HfTaAs (space group Pnma) was studied in r2SCAN, where its E_hull equals 0.0 meV atom⁻¹, its E_coh per atom equals 6.52 eV atom⁻¹, its Fermi-level density of states equals 0.46 per eV per atom, its bare electronic specific heat coefficient γ equals 3.21 mJ/(mol K²), its crystallographic density D_x equals 13.51 g/cm³ and its heat of formation with spin-orbit effects included equals -0.803 eV atom⁻¹.
Within PBEsol+DMFT, Mo4NbN4 (space group I4/m) is found to have a linear specific heat coefficient γ of 7.317 mJ/(mol K²).